First-principles data

Mg$_{2}$B$_{24}$C [P-4n2, #118]
functional: r2SCAN
thermal pressure at 300 K (a): 2.3 MPa/K
thermal pressure at 300 K (b): 2.3 MPa/K
thermal pressure at 300 K (c): 3.0 MPa/K

IrEuSi$_{3}$ [I4mm, #107]
functional: r2SCAN
thermal pressure at 300 K (a): 3.6 MPa/K
thermal pressure at 300 K (b): 3.6 MPa/K
thermal pressure at 300 K (c): 3.2 MPa/K

NbNiB2 [Pnma]
functional: r2SCAN
thermal pressure at 300 K (a): 6.0 MPa/K
thermal pressure at 300 K (b): 4.6 MPa/K
thermal pressure at 300 K (c): 5.5 MPa/K

CdY$_{2}$Ge$_{2}$ [P4/mbm, #127]
functional: r2SCAN
thermal pressure at 300 K (a): 3.3 MPa/K
thermal pressure at 300 K (b): 3.3 MPa/K
thermal pressure at 300 K (c): 2.9 MPa/K

BiCuO3 [Pnma]
functional: r2SCAN
thermal pressure at 300 K (a): 1.1 MPa/K
thermal pressure at 300 K (b): 1.2 MPa/K
thermal pressure at 300 K (c): 0.53 MPa/K